First-principles data

When TaGe in Cmmm is calculated with mBEEF, the volume of the unit cell (Z = 2) is 73.32 Å³. We ran r²SCAN on Zr3Nb5N2 in P4/nmm and found that its volume of the unit cell is 323.0 Å³, its number of formula units Z is 2 and its volume per atom is 16.15 Å³. We ran vdW-DF-cx on Bi3(TeO6)(BO3) in P63 and found that its volume of the unit cell (Z = 2) is 388.9 Å³. When titanium dioxide (TiO2) in P3121 is calculated with GGA-PBE, the volume of the unit cell (9 atoms) is 181.4 Å³ and the volume per atom is 20.15 Å³. When Cd2ZnS2Se in I-4m2 is calculated with Stillinger-Weber (force field), the volume of the unit cell is 286.2 Å³ and the number of formula units Z is 2. When InPS2 in P-6m2 is calculated with GGA-PBEsol, the volume of the unit cell is 78.21 Å³ and the number of formula units Z is 1. We ran r2SCAN+rVV10 on copper(II) hexafluorozirconate (CuZrF6) in P-1 and found that its volume of the unit cell is 105.9 Å³ and its number of formula units Z is 1. We ran AM05 on α-titanium and found that its volume of the unit cell is 33.72 Å³ and its number of atoms in the cell is 2. We ran PET-MAD-S 1.6 (machine-learned potential) on digallium pentatelluride (Ga2Te5) in I4/m and found that its volume of the unit cell is 454.3 Å³ and its number of atoms in the cell is 14. When germanium dioxide (GeO2) in C2/c is calculated with PBE+D3(BJ), the volume of the unit cell is 637.8 Å³ and the number of formula units Z is 16. We ran LDA on omega-Zr in P6/mmm and found that its volume of the unit cell (3 atoms) is 64.78 Å³ and its volume per atom is 21.59 Å³. We ran SevenNet-0 (machine-learned potential) on Si6CGe5 in C2 and found that its volume of the unit cell (24 atoms) is 467.9 Å³.